Computed values

DFT-r2SCAN gives Ta3W2Mo [P4/mmm, #123] a maximum ρλ over the transport axes of 9.69 ×10⁻¹⁶ Ω m².

DFT-r2SCAN predicts that BaCuZn [C2/m, #12] has a maximum ρλ over the transport axes of 37.5 ×10⁻¹⁶ Ω m².

DFT-r2SCAN gives La2RuC4 [Ibam, #72] a maximum ρλ over the transport axes of 134 ×10⁻¹⁶ Ω m².

DFT-r2SCAN gives Sc4AsTeSe2 [P2/m, #10] a maximum ρλ over the transport axes of 29.9 ×10⁻¹⁶ Ω m².

DFT-r2SCAN predicts that NbMo2 [Fmmm, #69] has a maximum ρλ over the transport axes of 8.11 ×10⁻¹⁶ Ω m².

DFT-r2SCAN gives HfNb2Mo8 [C2/m, #12] a maximum ρλ over the transport axes of 12.4 ×10⁻¹⁶ Ω m².

DFT-r2SCAN gives La2Pd [Pnma] a maximum ρλ over the transport axes of 31.3 ×10⁻¹⁶ Ω m².

DFT-r2SCAN gives V2CoPt [P4/mmm, #123] a maximum ρλ over the transport axes of 14.5 ×10⁻¹⁶ Ω m².

DFT-r2SCAN predicts that ScAgAu3 [Cm] has a maximum ρλ over the transport axes of 18.2 ×10⁻¹⁶ Ω m².

DFT-r2SCAN gives La2Pt4GeSb3 [P-4m2, #115] a maximum ρλ over the transport axes of 33.1 ×10⁻¹⁶ Ω m².

DFT-r2SCAN predicts that Mg2Zr3NiIr2Al [Amm2, #38] has a maximum ρλ over the transport axes of 30.6 ×10⁻¹⁶ Ω m².

DFT-r2SCAN gives Sr2MgCuZn2 [Ibam, #72] a maximum ρλ over the transport axes of 41.9 ×10⁻¹⁶ Ω m².